According to r2SCAN+SOC, V2IrPt8 (C2/m) has a MAE/V of 4.66 MJ/m³, a magnetic anisotropy ΔE of 2.4 meV per magnetic atom and a magnetization due to electron spin of 0.12 T. At the r2SCAN+rVV10 level, TlAgIn2Cl8 (R-3) shows a number of 6s electrons per thallium atom in filled states of 2.0, a normalized first moment of the occupied Tl 6s projected density of states about the VBM of -3.71 eV, a number of 6p electrons per thallium atom in filled states of 0.6, a number of 4d electrons per silver atom in filled states of 9.9, a normalized first moment of the occupied Ag 4d projected density of states about the VBM of -1.35 eV and a number of 5s electrons per indium atom in filled states of 0.8. According to r²SCAN, K2Mo3As4O20 (C2/c) has a distance between the nearest arsenic and oxygen atoms of 1.64 Å, a distance between the nearest molybdenum and oxygen atoms of 1.69 Å and a distance between the nearest potassium and oxygen atoms of 2.66 Å. At the r2SCAN+rVV10 level, YUS4 (C2/m) shows a mh* (∥ a) of 28 m_0. At the HSE06 level, boron incorporated on the yttrium sublattice in C-type yttrium oxide (site 8a at 0 0 0) shows a transition level (4+/3+) above Ev of 0.75 eV, a transition level (4+/3+) below Ec of 4.91 eV, a donor level (+/0) above Ev of 1.01 eV and a donor ionization energy (+/0) of 4.65 eV. According to DD-RSH-CAM, Al on Be's site in ZnBeTe2 (Pmn21) has a transition level (+/−) above Ev of 2.00 eV and a transition level (+/−) below Ec of 0.87 eV. At the r²SCAN level, BaSrMg2F8 (I-4) (remark: signs depend on the cell's orientation) shows a piezoelectric constant e14 of -0.20 C/m², a piezoelectric constant e15 of -0.18 C/m², a piezoelectric constant e31 of -0.04 C/m² and a piezoelectric constant e36 of 0.03 C/m². According to HSE06, Y3Co3Sn (Cmcm) (remark: doubtful: it includes the strain energy of another functional's geometry) has a formation enthalpy of -0.3 eV atom⁻¹. At the r²SCAN level, Sc2PdZn6 (C2/m) shows a reflectance at a wavelength of 450 nm of 49 %, a reflectance at a wavelength of 550 nm of 53 %, a reflectance at a wavelength of 633 nm of 60 % and a reflectance at a wavelength of 650 nm of 61 %. According to rMGGAC, Pt4S3Se3Te2 (Cm) has a N(E) within ~0.4 eV of EF of 0.218 states/eV per atom. At the PBEsol level, Al4NPAs2 (P-42m) shows a minimum optical phonon frequency ω_min at the Γ point (imaginary modes negative) of 101.1 cm⁻¹. At the r²SCAN level, TaNi2B4 (Immm) shows a principal EFG component Vzz at the Ta site of -11.5 ×10²¹ V/m², a quadrupole asymmetry parameter for tantalum of 0.24, a magnitude of e²qQ/h at the Ta site of 879 MHz, a highest ν_NQR(Ta) of 187 MHz, a principal EFG component Vzz at the Ni site of -3.61 ×10²¹ V/m² and a quadrupole asymmetry parameter for nickel of 0.64. According to HSE06, In2BC2 (I4/mmm) has a volume of 13 Å3/atom. According to r²SCAN, CuGa (Pnma) has a width of the hyperbolic frequency range of 0.00 eV and an average interband dielectric loss factor ε″ over the 800–2500 nm band of 41. At the r²SCAN level, P3N5 (P21/c) shows a density of 3.20 g/cm³, a ΔE vs. competing phases of 101 meV/atom and a cohesive energy Ec of 4.58 eV atom⁻¹. Experimentally, P3N5 (phase not stated) has a density of 2.77 g/cm³ (crystal or theoretical maximum density). At the HSE06+SOC level, the junction between In0.0625Al0.3125Ga0.625N and GaN, pseudomorphic on GaN(0001) shows a conduction band offset of GaN with respect to In0.0625Al0.3125Ga0.625N of -0.165 eV, a calculated bandgap of In0.0625Al0.3125Ga0.625N of 3.471 eV and a calculated bandgap of GaN of 3.223 eV.